{"formula": "BiPtSr", "sg": "I4_1md", "xc": "r2SCAN+rVV10", "principal component of the electric field gradient at the strontium site [×10²¹ V/m²]": 1.29, "Sr quadrupolar asymmetry parameter ηQ": 0.95, "absolute value of the nuclear quadrupole coupling constant of strontium [MHz]": 9.53, "maximum strontium nuclear quadrupole resonance (NQR) frequency [MHz]": 1.47, "principal component of the electric field gradient at the bismuth site [×10²¹ V/m²]": -8.35, "Bi quadrupolar asymmetry parameter ηQ": 0.44}
{"formula": "Cu3As", "sg": "Pmmn", "xc": "r2SCAN", "partial DOS of Cu 3d states at EF per eV and Cu atom": 0.070, "partial DOS of As 4s states at EF per eV and As atom": 0.043, "partial DOS of As 4p states at EF per eV and As atom": 0.30}
{"formula": "Al2Pd2Mg", "sg": "P4/mbm", "xc": "r2SCAN", "reflectance at a wavelength of 450 nm [%]": 59, "reflectance at a wavelength of 550 nm [%]": 60, "reflectance at a wavelength of 633 nm [%]": 56, "reflectance at a wavelength of 650 nm [%]": 56}
{"formula": "Al2Au4Ag3", "sg": "C2/m", "xc": "r2SCAN", "absorptive part of the interband relative permittivity at 3 eV": 7.6, "absorptive part of the interband relative permittivity at 5 eV": 4.2}